At the EV93 level, V₂GaS₄ (I4₁/amd) shows a net magnetisation of 0.00 μB per formula unit.
At the GGA-PBE level, TlBiSe₂ (R3̄m) shows a net magnetisation of 0.00 μB per formula unit.
According to r2SCANh, CaCo₄O₈ (C2/m) has a net magnetisation of 0.00 μB per formula unit.
At the mBEEF level, Cr₆CoAl (P4/mmm) (remark: doubtful; another spin order may be lower) shows a net magnetisation of 5.92 μB per formula unit.
According to r2SCAN+rVV10, C₄H₇AsO₂S₂ (Fdd2) has a net magnetisation of 0.00 μB per formula unit.
At the HSE level, LaNd₂TaO₇ (Cmcm) (remark: 4f moments left out) shows a net magnetisation of 0.00 μB per formula unit.
According to GGA-PBEsol, Fe₂Co₃Au₃ (P4̄m2) (remark: another spin order may be lower) has a net magnetisation of 10.92 μB per formula unit.
At the r²SCAN level, AlTaO₄ (P2₁/c) shows a net magnetisation of 0.00 μB per formula unit.
At the LDA level, V₄Fe₃Co₃Al₂ (I4/mmm) (remark: another spin order may be lower) shows a net magnetisation of 3.43 μB per formula unit.
At the r²SCAN level, Cu₃Rh₂IrO₆ (C2/m) shows a net magnetisation of 0.00 μB per formula unit.
According to r²SCAN, Mo₆CTe₈ (R3̄) has a net magnetisation of 0.00 μB per formula unit.
According to GGA-PBEsol, Mn₂Ir₄GaAl (P4/mmm) (remark: another spin order may be lower) has a net magnetisation of 8.04 μB per formula unit.
At the PW91 level, NbMn (Cmmm) (remark: another spin order may be lower) shows a net magnetisation of 0.55 μB per formula unit.
At the HSE level, CrInTe₄ (P2/m) shows a net magnetisation of 0.00 μB per formula unit.
According to HSE, ZnF₂ (I4̄2d) has a net magnetisation of 0.00 μB per formula unit.
According to PBEsol+SOC, cubic perovskite SrFeO₃ has a net magnetisation of 3.51 μB per formula unit.
At the r²SCAN level, MgCoIn₄ (I4/mcm) shows a net magnetisation of 0.00 μB per formula unit.
According to r²SCAN, σ-V₂Co has a net magnetisation of 0.00 μB per formula unit.
At the HSE06+D3 level, TlBi₄In₆SbS₁₈ (Pm) shows a net magnetisation of 0.00 μB per formula unit.
At the r2SCAN+U level, NiFeHfO₅ (Pbam) shows a net magnetisation of 0.00 μB per formula unit.
According to r²SCAN, MnTcO₃ (Pnma) has a net magnetisation of 0.00 μB per formula unit.
According to optB86b-vdW, FeB-type LaSi has a net magnetisation of 0.00 μB per formula unit.
At the r²SCAN level, LuScZrWRu4 (R3m) shows a net magnetisation of 0.00 μB per formula unit.
At the r2SCAN+rVV10 level, Co3CuAl4 (P3m1) (remark: another spin order may be lower) shows a net magnetisation of 4.66 μB per formula unit.